crystal  space group  system  theory  result
As2 Co1 Mn3  P-4m2  -  r²SCAN + SOC  local orbital moment on Co for spin quantisation along the c axis 0.048 Bohr magnetons; orbital magnetic moment of cobalt with spins along the a axis 0.073 Bohr magnetons
Fe4 Ga1 Ti5  P4/mmm  -  DFT (r2SCAN)  volume-normalized absorption cross section of a small nanosphere in water (400–700 nm) 11 μm²/μm³; volume-normalized absorption cross section of a small nanosphere in water (700–1350 nm) 4.9 μm²/μm³
HfS  I41md  -  DFT (r2SCAN)  √⟨u²⟩ per Cartesian component for Hf at 0 K 0.027 Å; √⟨u²⟩ per Cartesian component for S at 0 K 0.042 Å
Lu2 O5 Ti1  Cmcm  holes  r²SCAN + SOC  Seebeck coefficient at 300 K and a carrier concentration of 1e+18 cm⁻³ 637 uV/K; Seebeck coefficient at 300 K and a carrier concentration of 1e+19 cm⁻³ 439 uV/K; Seebeck coefficient at 300 K and a carrier concentration of 1e+20 cm⁻³ 246 uV/K; Seebeck coefficient at 300 K and a carrier concentration of 1e+21 cm⁻³ 79 uV/K